DFT results

[PBEsol] In3SbSe2 [Immm], pressurized to 0.5 GPa (remark: without LO-TO splitting): highest zone-center phonon frequency = 166 cm-1
[r2SCAN] La2CF2 [P-3m1], (01-11) surface, top layer F, then La, from the bulk band edges: surface ionization energy = 3.15 eV
[r2SCAN] clathrate-II CsNa2Si17: shear modulus = 59.1 GPa, Young's modulus = 143 GPa, Poisson ratio = 0.21, density = 2.70 g/cm³, hydrostatic bulk modulus = 81.3 GPa, universal anisotropy index = 0.00
[r2SCAN] HfP2S6 [P42/m], at 300 K: cubic forces at classical thermal displacements percent of harmonic = 15, four phonon percent of heat carrying phonons scattering = 10, tunnelling percent of conductivity = 10